Within r2SCAN meta-GGA, AcBa₂KF₈ (space group I-4m2) is found to have an electron DOS effective mass of 0.52 m₀, a Nc at 300 K of 9.4e+18 cm^-3, a splitting between the lowest and second-lowest conduction bands of 0.62 eV, a hole effective mass of 16 m₀, a valence-band density-of-states effective mass of 23 m₀ and a valence-band effective DOS at 300 K of 2.8e+21 cm^-3.
Within r²SCAN+U, Mn₂CoO₅ (space group P2₁) is found to have a calculated Eg^dir of 0.54 eV.
VMgI₄ (space group R-3m) was studied in DFT-LDA, where its maximum spin magnetic moment on a single atom equals 2.562 μB.
Zr2FePdBi2 (space group I-42d) (at 300 K) was studied in r2SCAN meta-GGA, where its phonon thermal conductivity equals 6.5 W/m·K, its monoisotopic lattice thermal conductivity equals 6.5 W/m·K, its polycrystalline lattice thermal conductivity (100 nm grain size) equals 3.8 W/m·K, its phononic thermal diffusivity equals 3.5 mm²/s, its CV per unit volume equals 1.86 MJ/(m³ K) and its heat-capacity-weighted anharmonic phonon linewidth as a percentage of frequency equals 0.71.